First-principles data

1. ScCo3Si7 [R-3c]: DFT (r2SCAN) shear modulus 127 GPa, Young's modulus 306 GPa, Poisson ratio 0.21, density 4.97 g/cm³, hydrostatic bulk modulus 173 GPa, universal anisotropy index 0.05
2. Ce3Al [Pm-3m]: DFT (r2SCAN) shear modulus 33 GPa, Young's modulus 77 GPa
3. FePd3 [P-3m1]: DFT (r2SCAN) shear modulus 44 GPa, Young's modulus 121 GPa
4. MgB [R-3m]: r²SCAN+rVV10 shear modulus 66 GPa, Young's modulus 160 GPa
5. Sr7Mn4GeSb4O24 [P1]: DFT (r2SCAN) shear modulus 75 GPa, Young's modulus 189 GPa
6. W2C [Pbcn]: DFT (r2SCAN) shear modulus 176 GPa, Young's modulus 453 GPa [measured: W2C (close-packed hexagonal, P63/mmc): Young's modulus 421 GPa]
7. SrLaAlGeO6 [P4/nmm]: DFT (r2SCAN) shear modulus 133 GPa, Young's modulus 328 GPa
8. C8H18Cu3N12O6S2 [P-1]: r²SCAN+rVV10 shear modulus 6.9 GPa, Young's modulus 17.7 GPa, Poisson ratio 0.29, density 1.99 g/cm³, hydrostatic bulk modulus 13.2 GPa, universal anisotropy index 2.8
9. CuAu6Zn2 [P42/mnm]: DFT (r2SCAN) shear modulus 21 GPa, Young's modulus 61 GPa
10. CaY2Se4 [P2/m]: DFT (r2SCAN) shear modulus 31 GPa, Young's modulus 75 GPa
11. CrFe5 [C2/m]: DFT (r2SCAN) shear modulus 84.5 GPa, Young's modulus 214 GPa, Poisson ratio 0.27, density 7.74 g/cm³, hydrostatic bulk modulus 153 GPa, universal anisotropy index 0.56
12. MnCoSi4 [C2/m]: DFT (r2SCAN) shear modulus 134 GPa, Young's modulus 326 GPa